Simulation summary

r2SCAN gives MnIr3 (space group Pm-3m) a constant-pressure heat capacity at 300 K of 99.6 J/(mol K), a heat capacity per unit mass at 300 K of 0.158 J g⁻¹ K⁻¹ and a C_el of 2.8 J/(mol K). r2SCAN predicts that Mg4Ir2SnGe (space group P-6m2) has an energy above the convex hull of 32 meV atom⁻¹, a cohesive energy of 3.99 eV/atom, a density of states at the Fermi energy of 0.33 per eV per atom, a γ_bare of 6.16 mJ/(mol K²), a volumetric mass density of 7.64 g cm⁻³ and a ΔH_f (incl. SOC) of -0.446 eV/atom. r2SCAN gives BaPdZn6 (space group P4/mmm) an energy above the convex hull of 131 meV atom⁻¹, a cohesive energy of 2.09 eV/atom, a density of states at the Fermi energy of 0.46 per eV per atom, a γ_bare of 8.72 mJ/(mol K²) and a volumetric mass density of 6.64 g cm⁻³. r2SCAN predicts that Ni2PtCu (space group I-4m2) has an energy above the convex hull of 33 meV atom⁻¹, a cohesive energy of 4.80 eV/atom, a density of states at the Fermi energy of 0.79 per eV per atom, a γ_bare of 7.44 mJ/(mol K²), a volumetric mass density of 12.92 g cm⁻³ and a ΔH_f (incl. SOC) of -0.075 eV/atom.